DFT results

Within r2SCAN+U, MnPtF₆ (space group R-3, rhombohedral) is found to have a S_vib(50 K) of 19.2 J/(mol K), a S_vib(100 K) of 60.0 J/(mol K), a S_vib(200 K) of 137.6 J/(mol K), a S_vib(298 K) of 198.4 J/(mol K), a S_vib(600 K) of 324.0 J/(mol K) and a S_vib(1000 K) of 422.4 J/(mol K). Within r²SCAN, La2RhAl7 (space group P-4m2) is found to have an energy above hull (E_hull) of 97 meV per atom, an energy of cohesion of 4.39 eV per atom, an electronic density of states at the Fermi level N(E_F) of 0.34 per eV per atom, a bare Sommerfeld coefficient of 8.1 mJ/(mol K²) and a volumetric mass density of 4.63 g/cc. Within r²SCAN, Mg14MnZn (space group P-6m2) is found to have an energy above hull (E_hull) of 42 meV per atom, an energy of cohesion of 1.77 eV per atom, an electronic density of states at the Fermi level N(E_F) of 0.40 per eV per atom, a bare Sommerfeld coefficient of 15.0 mJ/(mol K²) and a volumetric mass density of 2.24 g/cc. Rb₂Pa₃UO₁₂ (space group R-3m, rhombohedral) was studied in r²SCAN, where its energy above hull (E_hull) equals 126 meV per atom, its energy of cohesion equals 6.58 eV per atom, its electronic density of states at the Fermi level N(E_F) equals 0.52 per eV per atom, its bare Sommerfeld coefficient equals 22.3 mJ/(mol K²), its volumetric mass density equals 5.92 g/cc and its formation energy E_f calculated with spin–orbit coupling (SOC) equals -3.286 eV per atom. Within PBEsol+DMFT, Nb₄Zn (space group Fmmm, orthorhombic) is found to have a γ of 11.450 mJ/(mol K²). Hf2Nb2WC5 (space group R3m) (R3m order with 20% unlike pairs) was studied in PBEsol+DMFT, where its γ equals 6.39 mJ/(mol K²). CoRh₂Pt₃ (space group P2₁/m, monoclinic) was studied in r²SCAN, where its energy above hull (E_hull) equals 24 meV per atom, its energy of cohesion equals 5.51 eV per atom, its electronic density of states at the Fermi level N(E_F) equals 0.93 per eV per atom, its bare Sommerfeld coefficient equals 13.08 mJ/(mol K²), its volumetric mass density equals 16.48 g/cc and its formation energy E_f calculated with spin–orbit coupling (SOC) equals -0.062 eV per atom. AlB₂ (aluminum diboride) (space group P6/mmm, hexagonal) was studied in first-order quasi-harmonic phonons in HSE06 (with r2SCAN's k-mesh correction), where its average linear thermal expansion coefficient at 300 K (HSE06) equals 9.4 ppm/°C, its mean linear thermal expansion coefficient from 300 to 1000 K calculated with HSE06 equals 11.9 ppm/°C, its thermodynamic Grüneisen parameter at 300 K calculated with the HSE06 hybrid functional equals 1.676, its HSE06 thermal pressure coefficient at 300 K equals 5.16 MPa/K, its B_Reuss at 300 K from HSE06 equals 181.0 GPa and its heat capacity at constant pressure at 300 K by HSE06 equals 48.3 J/(mol K). Measurements on it find a bulk modulus of 170 GPa and a heat capacity of 43.64 J/(mol K) (AlB2 type). SrInAsO (space group P6₃mc, hexagonal) was studied in r²SCAN, where its heat capacity at 50 K and constant volume equals 31.2 J/(mol K), its heat capacity at 100 K and constant volume equals 60.0 J/(mol K), its heat capacity at 200 K and constant volume equals 83.6 J/(mol K), its heat capacity at 298 K and constant volume equals 91.2 J/(mol K), its heat capacity at 600 K and constant volume equals 97.6 J/(mol K) and its heat capacity at 1000 K and constant volume equals 98.8 J/(mol K). Ba₃Rh₄In₄ (space group I-43m, cubic) was studied in r²SCAN, where its energy above hull (E_hull) equals 0.0 meV per atom, its energy of cohesion equals 3.94 eV per atom, its electronic density of states at the Fermi level N(E_F) equals 0.80 per eV per atom, its bare Sommerfeld coefficient equals 20.8 mJ/(mol K²) and its volumetric mass density equals 7.50 g/cc. LaMg₁₁Ag (space group C2/m, monoclinic) was studied in r²SCAN, where its energy above hull (E_hull) equals 0.0 meV per atom, its energy of cohesion equals 2.08 eV per atom, its electronic density of states at the Fermi level N(E_F) equals 0.38 per eV per atom, its bare Sommerfeld coefficient equals 11.7 mJ/(mol K²) and its volumetric mass density equals 2.82 g/cc. Within r²SCAN, wolframite-type scandium niobate (ScNbO4) is found to have a heat capacity at 50 K and constant volume of 10.8 J/(mol K), a heat capacity at 100 K and constant volume of 39.6 J/(mol K), a heat capacity at 200 K and constant volume of 87.0 J/(mol K), a heat capacity at 298 K and constant volume of 111.6 J/(mol K), a heat capacity at 600 K and constant volume of 138.0 J/(mol K) and a heat capacity at 1000 K and constant volume of 145.2 J/(mol K). Within r2SCAN+rVV10, Cs₂Pu₂Cl₇ (space group Cmmm, orthorhombic) is found to have an energy above hull (E_hull) of 28 meV per atom, an energy of cohesion of 4.07 eV per atom, an electronic density of states at the Fermi level N(E_F) of 0.74 per eV per atom, a bare Sommerfeld coefficient of 19.1 mJ/(mol K²), a volumetric mass density of 4.59 g/cc and a formation energy E_f calculated with spin–orbit coupling (SOC) of -2.376 eV per atom. Ba2In4Ga3Ge (space group P-4m2) was studied in r²SCAN, where its energy above hull (E_hull) equals 40 meV per atom, its energy of cohesion equals 3.07 eV per atom, its electronic density of states at the Fermi level N(E_F) equals 0.22 per eV per atom, its bare Sommerfeld coefficient equals 5.1 mJ/(mol K²) and its volumetric mass density equals 6.37 g/cc. Within r2SCAN+U, CaMg₁₄NiO₁₆ (space group Pmmm, orthorhombic) is found to have a heat capacity at 50 K and constant volume of 19 J/(mol K), a heat capacity at 100 K and constant volume of 150 J/(mol K), a heat capacity at 200 K and constant volume of 448 J/(mol K), a heat capacity at 298 K and constant volume of 598 J/(mol K), a heat capacity at 600 K and constant volume of 739 J/(mol K) and a heat capacity at 1000 K and constant volume of 778 J/(mol K). Within r²SCAN, Ba₂ZnIn₄Al₃ (space group P-4m2, tetragonal) is found to have an energy above hull (E_hull) of 24 meV per atom, an energy of cohesion of 2.98 eV per atom, an electronic density of states at the Fermi level N(E_F) of 0.31 per eV per atom, a bare Sommerfeld coefficient of 7.3 mJ/(mol K²) and a volumetric mass density of 5.55 g/cc. Within r²SCAN, Cr₃Rh (space group Pm-3n, cubic) is found to have an energy above hull (E_hull) of 142 meV per atom, an energy of cohesion of 3.91 eV per atom, an electronic density of states at the Fermi level N(E_F) of 1.04 per eV per atom, a bare Sommerfeld coefficient of 9.84 mJ/(mol K²) and a volumetric mass density of 8.04 g/cc. Experimentally, it has a Sommerfeld coefficient of 34.6 mJ/(mol K²) (β A15). Within r2SCAN+rVV10, Ba₂AgBi (space group Fm-3m, cubic) is found to have a heat capacity at 50 K and constant volume of 75.6 J/(mol K), a heat capacity at 100 K and constant volume of 92.4 J/(mol K), a heat capacity at 200 K and constant volume of 98.0 J/(mol K), a heat capacity at 298 K and constant volume of 98.8 J/(mol K), a heat capacity at 600 K and constant volume of 99.6 J/(mol K) and a heat capacity at 1000 K and constant volume of 99.6 J/(mol K). Within r²SCAN, ZrCuSi (space group Pnma, orthorhombic) is found to have a S_vib(50 K) of 4.5 J/(mol K), a S_vib(100 K) of 21.6 J/(mol K), a S_vib(200 K) of 56.1 J/(mol K), a S_vib(298 K) of 81.6 J/(mol K), a S_vib(600 K) of 131.1 J/(mol K) and a S_vib(1000 K) of 168.9 J/(mol K). Within r²SCAN, Pt3Cd (space group Cmmm) is found to have an energy above hull (E_hull) of 0.0 meV per atom, an energy of cohesion of 4.77 eV per atom, an electronic density of states at the Fermi level N(E_F) of 0.80 per eV per atom, a bare Sommerfeld coefficient of 7.56 mJ/(mol K²), a volumetric mass density of 18.1 g/cc and a formation energy E_f calculated with spin–orbit coupling (SOC) of -0.217 eV per atom. Within r²SCAN, SrAg5In (space group I-4m2) is found to have an energy above hull (E_hull) of 9 meV per atom, an energy of cohesion of 2.85 eV per atom, an electronic density of states at the Fermi level N(E_F) of 0.36 per eV per atom, a bare Sommerfeld coefficient of 6.02 mJ/(mol K²) and a volumetric mass density of 8.39 g/cc. Within r²SCAN, MgGa6 (space group P4/mmm) is found to have an energy above hull (E_hull) of 103 meV per atom, an energy of cohesion of 2.64 eV per atom, an electronic density of states at the Fermi level N(E_F) of 0.34 per eV per atom, a bare Sommerfeld coefficient of 5.67 mJ/(mol K²) and a volumetric mass density of 5.68 g/cc. Within r²SCAN, Mo₁₂FeSi₃ (space group Pmmm, orthorhombic) is found to have an energy above hull (E_hull) of 16 meV per atom, an energy of cohesion of 5.62 eV per atom, an electronic density of states at the Fermi level N(E_F) of 0.49 per eV per atom, a bare Sommerfeld coefficient of 18.4 mJ/(mol K²) and a volumetric mass density of 9.16 g/cc. Within r²SCAN, AcZrAsO2 (space group Cmcm) is found to have an energy above hull (E_hull) of 28 meV per atom, an energy of cohesion of 6.48 eV per atom, an electronic density of states at the Fermi level N(E_F) of 0.01 per eV per atom, a bare Sommerfeld coefficient of 0.10 mJ/(mol K²), a volumetric mass density of 7.70 g/cc and a formation energy E_f calculated with spin–orbit coupling (SOC) of -2.928 eV per atom. Within GGA-PBEsol, WSi (space group P4/nmm) is found to have a lowest zone-center optical phonon frequency (negative if imaginary) of 171.2 cm^-1, an α_V/3 (300 K) of 5.706 ppm/°C, a basal-plane linear expansion coefficient α_⊥ at 300 K of 5.500 ppm/°C, a linear thermal expansion coefficient parallel to the c axis at 300 K of 6.117 ppm/°C, a mean Gruneisen parameter ⟨γ⟩ (300 K) of 1.661 and a C_p(300 K) of 44.58 J/(mol K). CaCoC (space group P-1, triclinic) was studied in r²SCAN, where its energy above hull (E_hull) equals 94 meV per atom, its energy of cohesion equals 4.87 eV per atom, its electronic density of states at the Fermi level N(E_F) equals 0.53 per eV per atom, its bare Sommerfeld coefficient equals 3.78 mJ/(mol K²) and its volumetric mass density equals 3.96 g/cc. EuScAs (space group I4/mmm, tetragonal) was studied in r²SCAN, where its energy above hull (E_hull) equals 0.0 meV per atom, its energy of cohesion equals 4.20 eV per atom, its electronic density of states at the Fermi level N(E_F) equals 0.55 per eV per atom, its bare Sommerfeld coefficient equals 3.87 mJ/(mol K²) and its volumetric mass density equals 6.13 g/cc. Within r2SCAN, harmonic, at constant volume, La₃Ni₂Si₃ (space group Cmcm, orthorhombic) is found to have a C_v (r2SCAN, harmonic, T = 298 K) of 187.2 J/(mol K). PtBe₁₂ (space group I4/mmm, tetragonal) was studied in r²SCAN, where its energy above hull (E_hull) equals 130 meV per atom, its energy of cohesion equals 4.04 eV per atom, its electronic density of states at the Fermi level N(E_F) equals 0.13 per eV per atom, its bare Sommerfeld coefficient equals 3.9 mJ/(mol K²), its volumetric mass density equals 4.61 g/cc and its formation energy E_f calculated with spin–orbit coupling (SOC) equals -0.091 eV per atom. In experiments on it, the density is 4.521 g/cm³ (X-ray density). amorphous Si71Li29 oxide was studied in r2SCAN+rVV10 (remark: a learned potential made the glass), where its vibrational entropy (300 K) equals 1.74 k_B per atom and its E_ZPE equals 98.7 meV per atom. Within r2SCAN+rVV10, CrNb₂Se₆ (space group P-1, triclinic) is found to have an energy above hull (E_hull) of 39 meV per atom, an energy of cohesion of 4.60 eV per atom, an electronic density of states at the Fermi level N(E_F) of 0.17 per eV per atom, a bare Sommerfeld coefficient of 3.69 mJ/(mol K²) and a volumetric mass density of 5.78 g/cc. Within r²SCAN, Ba₃Pd₈In (space group R3m, rhombohedral) is found to have an energy above hull (E_hull) of 72 meV per atom, an energy of cohesion of 4.00 eV per atom, an electronic density of states at the Fermi level N(E_F) of 0.40 per eV per atom, a bare Sommerfeld coefficient of 11.4 mJ/(mol K²) and a volumetric mass density of 9.24 g/cc.